Simulation summary

PBEsol run on Li5Zn2 (#166) finished: volume of the unit cell (hexagonal axes, Z = 3) = 326.5 Å³
r2SCAN run on SnZn2O3 (#156) finished: volume of the unit cell = 170.8 Å³, number of formula units Z = 2, volume per atom = 14.23 Å³
r²SCAN+rVV10 run on Ge2SiP4 (#55) finished: volume of the unit cell = 1228 Å³, number of atoms in the cell = 56
LDA run on Bi2OSe2 (#12) finished: volume of the unit cell (Z = 4) = 486.7 Å³